Calculated properties

Calculations on the (110) facet of La₃Si₆N₁₁ (space group P4bm) (outermost layer half a plane of La, subsurface 2 N) with r2SCAN meta-GGA yield an offset of occupied surface levels above the VB edge of 0.41 eV, a depth of empty surface states below the conduction band minimum of 1.53 eV and a directionally averaged tensile surface stress of -0.6 N/m.
Calculations on the (130) facet of Fe₄O₅ (space group Cmcm) (outermost layer half a plane of FeO, subsurface FeO, O, Fe, O, FeO and FeO) with r2SCAN+U yield an offset of occupied surface levels above the VB edge of 0.22 eV, a depth of empty surface states below the conduction band minimum of 0.15 eV and a directionally averaged tensile surface stress of 2.4 N/m.
Calculations on the (010) facet of orthorhombic indium tungstate (outermost layer 4 O, subsurface W and 2 W) with r2SCAN meta-GGA yield an offset of occupied surface levels above the VB edge of 2.56 eV and a directionally averaged tensile surface stress of 0.3 N/m.
With r2SCAN+rVV10, we obtain for the (01-1) surface of C18H10N4O4Zn (space group P-1) (ending in H (out of OH) over H (out of ZnCH), C, C, H, half a plane of C, N, ZnC (out of ZnCH), C, O (out of OH) and N) an offset of occupied surface levels above the VB edge of 0.35 eV, a depth of empty surface states below the conduction band minimum of 0.31 eV and a directionally averaged tensile surface stress of 0.1 N/m.
Calculations on the (010) facet of NaPr₂OsO₆ (space group P2₁/c) (outermost layer O, subsurface O and Pr) with r2SCAN meta-GGA (remark: 4f levels left out) yield an offset of occupied surface levels above the VB edge of 0.27 eV and a directionally averaged tensile surface stress of 0.0 N/m.
Calculations on the (100) facet of HfGe₂O₆ (space group C2/c) (outermost layer O, subsurface Ge, O and O) with r2SCAN meta-GGA yield an offset of occupied surface levels above the VB edge of 0.37 eV and a directionally averaged tensile surface stress of -0.6 N/m.
Calculations on the (001) facet of InCrO₄F (space group C2/m) (outermost layer F, subsurface InO₂) with r2SCAN meta-GGA yield an offset of occupied surface levels above the VB edge of 0.14 eV and a directionally averaged tensile surface stress of 0.1 N/m.
With r2SCAN+rVV10, we obtain for the (11̄0) facet of C₂₁H₁₃CdNO₄ (space group P1̄) (outermost layer O (out of O₂H), subsurface 2 H, CH, OH (out of O₂H) and H) an offset of occupied surface levels above the VB edge of 0.58 eV and a directionally averaged tensile surface stress of -0.3 N/m.
Calculations on the (001) facet of alpha-C2SH (Ca₂SiO₃(OH)₂) (outermost layer half a plane of O, subsurface H, O, Si, Ca, 2 O and H) with r2SCAN meta-GGA yield an offset of occupied surface levels above the VB edge of 1.10 eV and a directionally averaged tensile surface stress of 0.6 N/m.
Calculations on the (010) facet of bowieite (rhodium sesquisulfide) (outermost layer S, subsurface 2 S) with r2SCAN meta-GGA yield an offset of occupied surface levels above the VB edge of 0.14 eV, a depth of empty surface states below the conduction band minimum of 0.17 eV and a directionally averaged tensile surface stress of 1.2 N/m.
With r2SCAN meta-GGA, we obtain for the (221̄) facet of potassium holmium tungstate (space group C2/c) (outermost layer O, subsurface KWO) (remark: 4f levels left out) an offset of occupied surface levels above the VB edge of 0.22 eV and a directionally averaged tensile surface stress of 0.6 N/m.
With r2SCAN+rVV10, we obtain for the (100) facet of CaYCuTe₃ (space group P2₁/m) (outermost layer CuTe, subsurface Ca) an offset of occupied surface levels above the VB edge of 0.42 eV and a directionally averaged tensile surface stress of -0.2 N/m.